formula & space group & functional & γ (with SOC) [mJ/(mol K²)] \\
\hline
Ba-Hg compound BaHg & Pm$\bar{3}$m, no. 221 & PBEsol with the coupling to phonons, with spin-orbit coupling & 4.33 \\
L12 Pt$_3$Pb & - & PBEsol with the coupling to phonons, with spin-orbit coupling & 4.44 \\